Calculated properties

* BaGa2O4 in P63: r2SCAN meta-GGA isochoric heat capacity (50 K) 33.6 J/(mol K), isochoric heat capacity (100 K) 70.0 J/(mol K), isochoric heat capacity (200 K) 112.7 J/(mol K), isochoric heat capacity (298 K) 136.5 J/(mol K), isochoric heat capacity (600 K) 162.4 J/(mol K), isochoric heat capacity (1000 K) 170.1 J/(mol K)
* TmRbO2 in No. 166: r2SCAN meta-GGA isochoric heat capacity (50 K) 23.2 J/(mol K), isochoric heat capacity (100 K) 47.2 J/(mol K), isochoric heat capacity (200 K) 75.2 J/(mol K), isochoric heat capacity (298 K) 86.4 J/(mol K), isochoric heat capacity (600 K) 96.0 J/(mol K), isochoric heat capacity (1000 K) 98.4 J/(mol K)
* Au2AgO4 in No. 88: r2SCAN meta-GGA isochoric heat capacity (50 K) 32.9 J/(mol K), isochoric heat capacity (100 K) 67.2 J/(mol K), isochoric heat capacity (200 K) 112.0 J/(mol K), isochoric heat capacity (298 K) 137.2 J/(mol K), isochoric heat capacity (600 K) 163.1 J/(mol K), isochoric heat capacity (1000 K) 170.1 J/(mol K)
* MnYF5 in No. 15: r2SCAN+U isochoric heat capacity (50 K) 37.8 J/(mol K), isochoric heat capacity (100 K) 84.7 J/(mol K), isochoric heat capacity (200 K) 133.0 J/(mol K), isochoric heat capacity (298 K) 152.6 J/(mol K), isochoric heat capacity (600 K) 168.7 J/(mol K), isochoric heat capacity (1000 K) 172.2 J/(mol K)
* Ti4La3BaO12 in No. 1: r2SCAN+U isochoric heat capacity (50 K) 68 J/(mol K), isochoric heat capacity (100 K) 176 J/(mol K), isochoric heat capacity (200 K) 330 J/(mol K), isochoric heat capacity (298 K) 404 J/(mol K), isochoric heat capacity (600 K) 470 J/(mol K), isochoric heat capacity (1000 K) 488 J/(mol K)
* K3V5O14 in P31m: r2SCAN meta-GGA isochoric heat capacity (50 K) 106 J/(mol K), isochoric heat capacity (100 K) 209 J/(mol K), isochoric heat capacity (200 K) 339 J/(mol K), isochoric heat capacity (298 K) 411 J/(mol K), isochoric heat capacity (600 K) 499 J/(mol K), isochoric heat capacity (1000 K) 528 J/(mol K)
* Cd4SeS3 in No. 160: r2SCAN+rVV10 isochoric heat capacity (50 K) 74.4 J/(mol K), isochoric heat capacity (100 K) 128.0 J/(mol K), isochoric heat capacity (200 K) 173.6 J/(mol K), isochoric heat capacity (298 K) 186.4 J/(mol K), isochoric heat capacity (600 K) 196.0 J/(mol K), isochoric heat capacity (1000 K) 198.4 J/(mol K)
* bastnäsite (CeCO3F): r2SCAN+U isochoric heat capacity (50 K) 19.8 J/(mol K), isochoric heat capacity (100 K) 51.6 J/(mol K), isochoric heat capacity (200 K) 84.6 J/(mol K), isochoric heat capacity (298 K) 101.4 J/(mol K), isochoric heat capacity (600 K) 127.8 J/(mol K), isochoric heat capacity (1000 K) 139.8 J/(mol K)
* orthorhombic perovskite HfSrO3 in No. 62: r2SCAN meta-GGA isochoric heat capacity (50 K) 21.5 J/(mol K), isochoric heat capacity (100 K) 52.0 J/(mol K), isochoric heat capacity (200 K) 86.0 J/(mol K), isochoric heat capacity (298 K) 102.0 J/(mol K), isochoric heat capacity (600 K) 118.0 J/(mol K), isochoric heat capacity (1000 K) 122.0 J/(mol K) [observed: heat capacity 103.9 J/(mol K) (300 K)]
* CoYC in No. 131: r2SCAN meta-GGA isochoric heat capacity (50 K) 12.6 J/(mol K), isochoric heat capacity (100 K) 32.1 J/(mol K), isochoric heat capacity (200 K) 50.7 J/(mol K), isochoric heat capacity (298 K) 60.0 J/(mol K), isochoric heat capacity (600 K) 69.9 J/(mol K), isochoric heat capacity (1000 K) 72.9 J/(mol K)
* Co3Fe3Si2 in No. 160: r2SCAN meta-GGA isochoric heat capacity (50 K) 14.4 J/(mol K), isochoric heat capacity (100 K) 75.2 J/(mol K), isochoric heat capacity (200 K) 149.6 J/(mol K), isochoric heat capacity (298 K) 174.4 J/(mol K), isochoric heat capacity (600 K) 192.8 J/(mol K), isochoric heat capacity (1000 K) 196.8 J/(mol K)
* SnBa2Te3 in No. 164: r2SCAN+rVV10 isochoric heat capacity (50 K) 99.6 J/(mol K), isochoric heat capacity (100 K) 133.8 J/(mol K), isochoric heat capacity (200 K) 145.2 J/(mol K), isochoric heat capacity (298 K) 147.6 J/(mol K), isochoric heat capacity (600 K) 149.4 J/(mol K), isochoric heat capacity (1000 K) 149.4 J/(mol K)
* TlPrTe2 in R-3m: r2SCAN+rVV10 isochoric heat capacity (50 K) 64.8 J/(mol K), isochoric heat capacity (100 K) 88.0 J/(mol K), isochoric heat capacity (200 K) 96.4 J/(mol K), isochoric heat capacity (298 K) 98.4 J/(mol K), isochoric heat capacity (600 K) 99.6 J/(mol K), isochoric heat capacity (1000 K) 99.6 J/(mol K)
* Sn2KCl5 in No. 140: r2SCAN+rVV10 isochoric heat capacity (50 K) 94.4 J/(mol K), isochoric heat capacity (100 K) 153.6 J/(mol K), isochoric heat capacity (200 K) 185.6 J/(mol K), isochoric heat capacity (298 K) 192.8 J/(mol K), isochoric heat capacity (600 K) 197.6 J/(mol K), isochoric heat capacity (1000 K) 199.2 J/(mol K)
* sulvanite-type TaCu3Te4: r2SCAN+rVV10 isochoric heat capacity (50 K) 80.0 J/(mol K), isochoric heat capacity (100 K) 146.4 J/(mol K), isochoric heat capacity (200 K) 183.2 J/(mol K), isochoric heat capacity (298 K) 192.0 J/(mol K), isochoric heat capacity (600 K) 197.6 J/(mol K), isochoric heat capacity (1000 K) 199.2 J/(mol K)
* YLaS3 in No. 62: r2SCAN meta-GGA isochoric heat capacity (50 K) 29.5 J/(mol K), isochoric heat capacity (100 K) 72.5 J/(mol K), isochoric heat capacity (200 K) 106.5 J/(mol K), isochoric heat capacity (298 K) 116.0 J/(mol K), isochoric heat capacity (600 K) 122.5 J/(mol K), isochoric heat capacity (1000 K) 124.0 J/(mol K)
* TcK2I6 in No. 14: r2SCAN+rVV10 isochoric heat capacity (50 K) 138.6 J/(mol K), isochoric heat capacity (100 K) 192.6 J/(mol K), isochoric heat capacity (200 K) 215.1 J/(mol K), isochoric heat capacity (298 K) 220.5 J/(mol K), isochoric heat capacity (600 K) 223.2 J/(mol K), isochoric heat capacity (1000 K) 224.1 J/(mol K)
* Ag2Te2S in No. 12: r2SCAN+rVV10 isochoric heat capacity (50 K) 67.0 J/(mol K), isochoric heat capacity (100 K) 97.5 J/(mol K), isochoric heat capacity (200 K) 115.5 J/(mol K), isochoric heat capacity (298 K) 120.5 J/(mol K), isochoric heat capacity (600 K) 123.5 J/(mol K), isochoric heat capacity (1000 K) 124.5 J/(mol K)
* Bi4Cu3La3 in No. 220: r2SCAN+rVV10 isochoric heat capacity (50 K) 127 J/(mol K), isochoric heat capacity (100 K) 205 J/(mol K), isochoric heat capacity (200 K) 237 J/(mol K), isochoric heat capacity (298 K) 244 J/(mol K), isochoric heat capacity (600 K) 248 J/(mol K), isochoric heat capacity (1000 K) 249 J/(mol K)
* C5H3N3 in P212121: r2SCAN+rVV10 isochoric heat capacity (50 K) 32 J/(mol K), isochoric heat capacity (100 K) 55 J/(mol K), isochoric heat capacity (200 K) 85 J/(mol K), isochoric heat capacity (298 K) 113 J/(mol K), isochoric heat capacity (600 K) 179 J/(mol K), isochoric heat capacity (1000 K) 221 J/(mol K)
* V3SiC in No. 63: r2SCAN meta-GGA isochoric heat capacity (50 K) 7.0 J/(mol K), isochoric heat capacity (100 K) 35.0 J/(mol K), isochoric heat capacity (200 K) 76.5 J/(mol K), isochoric heat capacity (298 K) 96.5 J/(mol K), isochoric heat capacity (600 K) 116.0 J/(mol K), isochoric heat capacity (1000 K) 121.5 J/(mol K)
* Cd4OS3 in No. 31: r2SCAN meta-GGA isochoric heat capacity (50 K) 67.2 J/(mol K), isochoric heat capacity (100 K) 115.2 J/(mol K), isochoric heat capacity (200 K) 164.8 J/(mol K), isochoric heat capacity (298 K) 181.6 J/(mol K), isochoric heat capacity (600 K) 194.4 J/(mol K), isochoric heat capacity (1000 K) 197.6 J/(mol K)
* Na2Zn2Si2O7 in Ama2: r2SCAN meta-GGA isochoric heat capacity (50 K) 39 J/(mol K), isochoric heat capacity (100 K) 104 J/(mol K), isochoric heat capacity (200 K) 186 J/(mol K), isochoric heat capacity (298 K) 231 J/(mol K), isochoric heat capacity (600 K) 291 J/(mol K), isochoric heat capacity (1000 K) 311 J/(mol K)
* DyCo2Si2 in I4/mmm: r2SCAN meta-GGA isochoric heat capacity (50 K) 18.5 J/(mol K), isochoric heat capacity (100 K) 52.0 J/(mol K), isochoric heat capacity (200 K) 92.5 J/(mol K), isochoric heat capacity (298 K) 108.0 J/(mol K), isochoric heat capacity (600 K) 120.0 J/(mol K), isochoric heat capacity (1000 K) 123.0 J/(mol K)
* In3O3N in No. 166: r2SCAN meta-GGA isochoric heat capacity (50 K) 25.2 J/(mol K), isochoric heat capacity (100 K) 61.6 J/(mol K), isochoric heat capacity (200 K) 113.4 J/(mol K), isochoric heat capacity (298 K) 139.3 J/(mol K), isochoric heat capacity (600 K) 163.8 J/(mol K), isochoric heat capacity (1000 K) 170.8 J/(mol K)
* MnCa2O3 in No. 71: r2SCAN+U isochoric heat capacity (50 K) 15.0 J/(mol K), isochoric heat capacity (100 K) 54.0 J/(mol K), isochoric heat capacity (200 K) 105.6 J/(mol K), isochoric heat capacity (298 K) 126.0 J/(mol K), isochoric heat capacity (600 K) 143.4 J/(mol K), isochoric heat capacity (1000 K) 147.0 J/(mol K)
* Ga2MgTeSe3 in No. 1: r2SCAN+rVV10 isochoric heat capacity (50 K) 60.2 J/(mol K), isochoric heat capacity (100 K) 112.7 J/(mol K), isochoric heat capacity (200 K) 152.6 J/(mol K), isochoric heat capacity (298 K) 163.8 J/(mol K), isochoric heat capacity (600 K) 172.2 J/(mol K), isochoric heat capacity (1000 K) 173.6 J/(mol K)
* orthorhombic ZnCu2GeS4: r2SCAN meta-GGA isochoric heat capacity (50 K) 49.6 J/(mol K), isochoric heat capacity (100 K) 104.0 J/(mol K), isochoric heat capacity (200 K) 160.0 J/(mol K), isochoric heat capacity (298 K) 180.0 J/(mol K), isochoric heat capacity (600 K) 194.4 J/(mol K), isochoric heat capacity (1000 K) 197.6 J/(mol K)
* wurtzite CdTe in No. 186: r2SCAN+rVV10 isochoric heat capacity (50 K) 26.6 J/(mol K), isochoric heat capacity (100 K) 40.8 J/(mol K), isochoric heat capacity (200 K) 47.2 J/(mol K), isochoric heat capacity (298 K) 48.6 J/(mol K), isochoric heat capacity (600 K) 49.6 J/(mol K), isochoric heat capacity (1000 K) 49.8 J/(mol K) [observed: CdTe (cubic, F-43m): heat capacity 49.2 J/(mol K) (300 K)]
* AlYSr2S5 in No. 36: r2SCAN meta-GGA isochoric heat capacity (50 K) 54.0 J/(mol K), isochoric heat capacity (100 K) 123.3 J/(mol K), isochoric heat capacity (200 K) 184.5 J/(mol K), isochoric heat capacity (298 K) 204.3 J/(mol K), isochoric heat capacity (600 K) 218.7 J/(mol K), isochoric heat capacity (1000 K) 222.3 J/(mol K)
* CsAuF4 in Immm: r2SCAN meta-GGA isochoric heat capacity (50 K) 56.4 J/(mol K), isochoric heat capacity (100 K) 86.4 J/(mol K), isochoric heat capacity (200 K) 115.2 J/(mol K), isochoric heat capacity (298 K) 129.6 J/(mol K), isochoric heat capacity (600 K) 143.4 J/(mol K), isochoric heat capacity (1000 K) 147.6 J/(mol K)
* RuY3O6 in No. 148: r2SCAN meta-GGA isochoric heat capacity (50 K) 23 J/(mol K), isochoric heat capacity (100 K) 78 J/(mol K), isochoric heat capacity (200 K) 159 J/(mol K), isochoric heat capacity (298 K) 198 J/(mol K), isochoric heat capacity (600 K) 234 J/(mol K), isochoric heat capacity (1000 K) 244 J/(mol K)